rhombohedral Ru5Cu2Ni (space group R-3m, rhombohedral) by PBEsol (remark: another spin order may be lower) => total spin moment 1.03 μB/formula unit
orthorhombic RhSbS (space group Pmn21, orthorhombic) by r2SCAN+rVV10 => total spin moment 0.00 μB/formula unit
monoclinic Zn3Al2Sn3N8 (space group Pc, monoclinic) by r2SCAN+rVV10 => total spin moment 0.00 μB/formula unit
trigonal HgHf2S4 (space group P-3m1, trigonal) by r2SCAN => total spin moment 0.00 μB/formula unit
orthorhombic MgB7 (space group Imma, orthorhombic) by r2SCAN+rVV10 => total spin moment 0.00 μB/formula unit
rhombohedral GdNiMg4Ge2 (space group R-3m, rhombohedral) by PBEsol (remark: another spin order may be lower) => total spin moment 6.92 μB/formula unit
orthorhombic Co9Cu (space group Amm2, orthorhombic) by LDA (remark: another spin order may be lower) => total spin moment 14.04 μB/formula unit
CaFeRuGe2 (space group I-4m2) by HISS => total spin moment 2.87 μB/formula unit
MnFeS2 (space group P-4m2) by LDA => total spin moment 1.13 μB/formula unit
rhombohedral Zn4RuO6 (space group R-3c, rhombohedral) by HSE06 (remark: another spin order may be lower) => total spin moment 2.00 μB/formula unit
rhombohedral CuSnO3 (space group R-3, rhombohedral) by r2SCAN (remark: another spin order may be lower) => total spin moment 1.0 μB/formula unit
orthorhombic Ba2Se3S (space group Fmm2, orthorhombic) by r2SCAN+rVV10 => total spin moment 0.00 μB/formula unit